Computed values

compound	symmetry	system	functional	γ_surf [J/m^2]
BeSnP2	I-42d, #122	(001)-oriented surface	DFT-r2SCAN	1.05